Simulation summary

| Compound | Space group | Method | Result |
|---|---|---|---|
| Hf2 N5 Nb1 Ti2 | Imm2, #44 | SevenNet-0 (machine-learned potential) | volume of the unit cell 216.4 Å³; number of formula units Z 2; volume per atom 10.82 Å³ |
| Co1 Ni2 Si6 | I4/mmm, #139 | revPBE | unit cell volume 240.4 Å³; number of formula units Z 2 |
| Gd1 In1 Pd2 | Immm, #71 | DFT (PBEsol) | volume of the unit cell (8 atoms) 152.4 Å³; volume per atom 19.05 Å³ |
| Ce1 Cu2 Si2 | I4/mmm, #139 | r2SCAN meta-GGA | unit cell volume (Z = 2) 164.0 Å³; volume per atom 16.40 Å³ |
| ZnBi2SnO6 | Cm | DFT (PBE) | cell volume V (20 atoms) 300.3 Å³ |
| Cu3 Na1 Se4 Ti1 | P-43m, #215 | r2SCAN meta-GGA | volume of the conventional unit cell (9 atoms) 201.2 Å³ |
| Bi1 Cu2 Li1 S4 | I-42m, #121 | HSE06 hybrid DFT | volume of the conventional unit cell (Z = 2) 337.0 Å³ |
| beta-Sn | I4₁/amd, #141 | DFT (PBE) | volume of the conventional unit cell 112.7 Å³; number of atoms in the cell 4; volume per atom 28.16 Å³ |